Simulation summary

Q: What does r2SCAN give for Sc3Ru2RhGa3 in No. 189?
A: The states at the Fermi level per eV per atom of its element (Sc 3d) is 0.59, the states at the Fermi level per eV per atom of its element (Ru 4d) is 0.58, the states at the Fermi level per eV per atom of its element (Rh 4d) is 0.39, the states at the Fermi level per eV per atom of its element (Ga 4s) is 0.041 and the states at the Fermi level per eV per atom of its element (Ga 4p) is 0.51.

Q: What does r2SCAN give for La2YPd9 in No. 123?
A: The states at the Fermi level per eV per atom of its element (La 5d) is 0.34, the states at the Fermi level per eV per atom of its element (La 4f) is 0.027, the states at the Fermi level per eV per atom of its element (Y 4d) is 0.28 and the states at the Fermi level per eV per atom of its element (Pd 4d) is 0.058.